Computed values

When conduction electrons in CaCuScTe3 (space group No. 11) is calculated with r2SCAN + SOC (remark: The undoped crystal's own electrons and holes change the coefficient by 10 μV/K or more up to 10¹⁸ per cm³ at 300 K, up to 10¹⁹ at 600 K and up to 10²⁰ at 900 K, and the second set's often at heavier doping and lower temperature too. Those values hang on the gap, and on giving electrons and holes the same relaxation time. r2SCAN usually makes a gap too narrow. HSE06 gives these bands a gap of 0.70 eV), the Seebeck coefficient at 600 K (doping 1e+18 per cm³) is -55 μV/K, the Seebeck coefficient at 600 K (doping 1e+19 per cm³) is -256 μV/K, the Seebeck coefficient at 600 K (doping 1e+20 per cm³) is -149 μV/K and the Seebeck coefficient at 600 K (doping 1e+21 per cm³) is -43 μV/K. When BaAuGa2Ge (space group I-4m2) is calculated with DFT (r2SCAN), the width of hyperbolic range is 0.00 eV and the mean interband ε2 from 800 to 2500 nm is 56. When RbPbIO6 (space group P6322) (at 600 K) is calculated with DFT (r2SCAN), the median speed (heat carriers along the worst direction) is 1.4 km/s and the median lifetime (heat carriers along the worst direction) is 7.3 ps. When SrAl2 (space group No. 74) is calculated with DFT (r2SCAN), the volume is 25.1 Å³ per atom. When LaMgPd2P2 (space group No. 164) is calculated with DFT (r2SCAN), the superconducting temperature at other mu star (0.10) is 2.8 K and the superconducting temperature at other mu star (0.16) is 1.4 K. When Cu2Au8Ga (space group No. 12) is calculated with DFT (r2SCAN), the mean interband ε2 from 800 to 2500 nm is 36. We ran DFT (r2SCAN) on BaCuGe (space group No. 62) and found that its permittivity at 633 nm (ε1) is 2.3 and its permittivity at 633 nm (ε2) is 14. When the (010) surface of Ca3ZnO4 (space group No. 8) is calculated with DFT (r2SCAN), the surface ionization energy is 4.18 eV. When CaAuZn2Al (space group Imm2) is calculated with DFT (r2SCAN), the electrons per atom (filled shells, Au 5d) is 9.7, the band centre from the Fermi level (filled shells, Au 5d) is -5.20 eV, the electrons per atom (filled shells, Zn 3d) is 10, the band centre from the Fermi level (filled shells, Zn 3d) is -7.52 eV, the electrons per atom (filled shells, Al 3p) is 3.1 and the band centre from the Fermi level (filled shells, Al 3p) is -3.01 eV. We ran HSE06 + SOC on W2SeS3 (space group No. 187) and found that its undoped conductivity over relaxation time (a, 600 K) is 0.00018 ×10¹⁸ per Ω m s and its undoped conductivity over relaxation time (a, 900 K) is 0.011 ×10¹⁸ per Ω m s. When Fr2YbF4 (space group No. 139) is calculated with DFT (r2SCAN), the calculated band gap is 0.00 eV. When Ca2CuRh3O8 (space group No. 8) is calculated with r2SCAN+U, the largest spin moment within a sphere is 0.47 μB. When 44.9In2O3–36.2ZnO–18.8SiO2 glass (mol%) is calculated with r2SCAN+rVV10 (remark: a learned potential made the glass), the mean Born charge (In) is 3.21 e, the mean Born charge (O) is -2.04 e, the mean Born charge (Si) is 3.26 e and the mean Born charge (Zn) is 2.12 e. We ran DFT (r2SCAN) on NbFeSi (space group No. 63) and found that its electrons per atom (filled shells, Nb 4d) is 4.4, its band centre from the Fermi level (filled shells, Nb 4d) is -2.67 eV, its electrons per atom (filled shells, Fe 3d) is 6.8, its band centre from the Fermi level (filled shells, Fe 3d) is -2.89 eV, its electrons per atom (filled shells, Si 3p) is 3.0 and its band centre from the Fermi level (filled shells, Si 3p) is -4.07 eV. When Rb2Th(SH)2S2 (space group No. 12) is calculated with r2SCAN+rVV10, the mean Bader charge (Rb) is 0.82 e, the mean Bader charge (Th) is 2.39 e, the mean Bader charge (H) is -0.04 e and the mean Bader charge (S) is -0.99 e. We ran DFT (r2SCAN) on the (211) surface of NiGa2O4 (space group Imma) (remark: may be polar) and found that its surface energy is 1.67 J/m². We ran DFT (r2SCAN) on ScMg4Pt15 (space group P4/mmm) and found that its states at the Fermi level per eV per atom of its element (Sc 3d) is 0.34 and its states at the Fermi level per eV per atom of its element (Pt 5d) is 0.87. We ran DFT (r2SCAN) on the (100) surface of MoTcO6 (space group No. 225) and found that its adsorption energy of H by r2SCAN is -0.80 eV. We ran DFT (r2SCAN) on Zn2SiO4 (space group Pmn21) and found that its electronic permittivity is 2.98, its lowest optical vibration at Γ is 90 cm⁻¹, its highest vibration at Γ, with the longitudinal shift is 1024 cm⁻¹ and its mean frequency of the polar vibrations is 273 cm⁻¹. When HfSe2 (space group No. 166) (-1.5% biaxial strain in the (0001) plane) is calculated with SCAN+rVV10, the energy relative to the unstrained cell is 5.660 meV/atom and the mean in-plane stress, positive in tension is -2.297 GPa. When La6Sb3AsP2 (space group No. 12) is calculated with r2SCAN+rVV10, the elastic constant (C44) is 63.3 GPa, the elastic constant (C55) is 32.5 GPa, the elastic constant (C66) is 29.6 GPa, the elastic constant (C15) is 15.2 GPa, the elastic constant (C25) is -8.7 GPa and the elastic constant (C35) is -8.3 GPa. When V2ReRu (space group No. 123) is calculated with DFT (r2SCAN), the wavelength (dip in reflectance) is 560 nm and the reflectance (dip in reflectance) is 59 %. We ran HSE06+D3(BJ) on GaB3N2P2 (space group No. 8) and found that its density of states within about 0.4 eV of the Fermi level is 0.088 states/eV per atom. When MgRh4Ir (space group No. 12) is calculated with DFT (r2SCAN), the resistivity times mean free path along worst axis is 10.3 ×10⁻¹⁶ Ω m². We ran DFT (r2SCAN) on LaNi2Zn9 (space group No. 141) and found that its shear modulus is 44.9 GPa, its Young's modulus is 118 GPa, its Poisson ratio is 0.31, its density is 7.79 g/cm³, its hydrostatic bulk modulus is 103 GPa and its universal anisotropy index is 0.27. We ran hybrid DFT (HSE06) on a film, in (100) orientation, of AgBS2 (about 13 Å thick (on the ordered crystal's own axes), with Te for the outermost S) and found that its calculated smallest direct gap is 1.958 eV. We ran DFT-PBEsol on SrTiF6 (space group R-3m) and found that its volume is 12.9 Å³ per atom. We ran DFT (r2SCAN) on NiAs-type MgSe and found that its hole mass (in the ab plane) is 1.2 m_e and its hole mass (along c) is 2.6 m_e. When AcMnGeO5 (space group No. 15) is calculated with r2SCAN+U shifted to the HSE06 gap, the onset of direct absorption at 1 per μm is 4.13 eV, the calculated onset above band gap is 0.52 eV, the onset of direct absorption at 10 per μm is 4.82 eV, the direct absorption at 589 nm is 0.00 per μm and the efficiency of an ideal solar cell 0.5 μm thick by direct absorption is 0.0 %. When P63/mmc Ti2AlN(0001) on Pnna GeAsSe(001) is calculated with r2SCAN+rVV10 (remark: this method failed a lab check: work of separation), the work of separation is 2.50 J/m². When Ga_Zn in AgZn2GaSe4 (space group No. 121) (in the growth that favours it most) is calculated with r2SCAN with HSE06 band edges, the formation energy with Fermi level at valence band top (charge +1) is -0.72 eV, the formation energy with Fermi level at valence band top (charge 0) is 1.09 eV and the formation energy with Fermi level at valence band top (charge -1) is 3.37 eV. We ran DFT (r2SCAN) on Rb3Mn2H9 (space group No. 167) and found that its energy above hull is 7 meV/atom, its cohesive energy is 2.32 eV/atom and its density is 2.76 g/cm³.